Computed values

BaLa2In2S7 (Pbam) / BLYP / unit cell volume 642.7 Å³ / number of atoms in the cell 24